Computed values

| crystal | symmetry | theory | result |
|---|---|---|---|
| Sn3NiCo | P3m1, No. 156 | DFT (r2SCAN) | unit-cell volume 89.90 Å³; number of formula units Z 1; volume per atom 17.98 Å³ |
| ZrFeF6 | R-3, No. 148 | DFT (r2SCAN) | unit-cell volume (hexagonal axes) 370.6 Å³; number of atoms in the cell 24 |
| Al6Au3Co | P3m1, No. 156 | DFT (r2SCAN) | unit-cell volume 162.7 Å³; number of formula units Z 1; volume per atom 16.27 Å³ |
| Mg3TeO6 | R-3, No. 148 | DFT-PBE | unit-cell volume (hexagonal axes) 686.4 Å³; number of atoms in the cell 60 |
| Mg6S5Te | R3, No. 146 | PET-OMat-S (machine-learned potential) | unit-cell volume (hexagonal axes, 36 atoms) 888.0 Å³ |
| YSnSb2 | P4/mmm | DFT (r2SCAN) | unit-cell volume 120.5 Å³; number of formula units Z 1; volume per atom 30.13 Å³ |
| W4NbSc | F-43m, No. 216 | DFT (r2SCAN) | unit-cell volume 427.5 Å³; number of formula units Z 4 |
| AlAgAu4Mg2 | R-3m, No. 166 | DFT (r2SCAN) | unit-cell volume (hexagonal axes, Z = 3) 408.7 Å³ |
| Zn2AgHf | Fm-3m, No. 225 | hybrid DFT (HSE06) | unit-cell volume 268.3 Å³; number of atoms in the cell 16 |
| CrBaSTe | Pmm2, No. 25 | DFT-PBEsol | unit-cell volume 222.2 Å³; number of atoms in the cell 8 |
| NbTa3O10 | Cm, No. 8 | SevenNet-l3i5 (machine-learned potential) | unit-cell volume 398.3 Å³; number of formula units Z 2 |
| Ba2AsCl | P63/mmc, No. 194 | r2SCAN+rVV10 | unit-cell volume 291.2 Å³; number of atoms in the cell 8; volume per atom 36.40 Å³ |